Cs3RuCl6 [C2/m, #12]; r2SCAN+rVV10; Curie temperature: 1.4 K; T_MF: 1.8 K; paramagnetic Curie temperature θ_p: 1.8 K; width of the magnon spectrum: 1.4 meV; quadratic spin-wave dispersion coefficient: 9.0 meV Å²; exchange constant A: 0.01 pJ/m
NaAc2WO6 [R-3, #148]; r2SCAN+U; Curie temperature: 9.1 K; T_MF: 12 K; paramagnetic Curie temperature θ_p: 12 K; width of the magnon spectrum: 8.0 meV; quadratic spin-wave dispersion coefficient: 33 meV Å²; exchange constant A: 0.10 pJ/m
Zr6Co2Ni [Immm, #71]; r2SCAN; Curie temperature: 46 K; T_MF: 57 K; paramagnetic Curie temperature θ_p: 57 K
Ag3NiF6 [P2_1/c, #14]; r2SCAN+U; Curie temperature: 138 K; T_MF: 269 K; paramagnetic Curie temperature θ_p: -223 K; width of the magnon spectrum: 140 meV; quadratic spin-wave dispersion coefficient: 321 meV Å²; exchange constant A: 0.96 pJ/m
Mn3OF5 [P-1, #2]; r2SCAN+U; Curie temperature: 93 K; T_MF: 277 K; paramagnetic Curie temperature θ_p: 113 K; width of the magnon spectrum: 61 meV; quadratic spin-wave dispersion coefficient: 86 meV Å²; exchange constant A: 1.2 pJ/m
Sc6Co5Cu [Immm, #71]; r2SCAN; Curie temperature: 541 K; T_MF: 688 K; paramagnetic Curie temperature θ_p: 679 K
NiCr2GeO6 [R3]; r2SCAN+U; Curie temperature: 106 K; T_MF: 149 K; paramagnetic Curie temperature θ_p: -5.8 K; width of the magnon spectrum: 40 meV; quadratic spin-wave dispersion coefficient: 103 meV Å²; exchange constant A: 1.7 pJ/m
La10Sn3Sb3 [P-62m, #189]; r2SCAN; Curie temperature: 394 K; T_MF: 725 K; paramagnetic Curie temperature θ_p: 700 K; width of the magnon spectrum: 847 meV
rutile vanadium(IV) oxide [P4_2/mnm, #136]; r2SCAN+U; Curie temperature: 74 K; T_MF: 100 K; paramagnetic Curie temperature θ_p: 100 K; width of the magnon spectrum: 99 meV; quadratic spin-wave dispersion coefficient: 83 meV Å²; exchange constant A: 1.1 pJ/m; vs experiment: Curie-Weiss temperature = -720 K (rutile, magnetic susceptibility)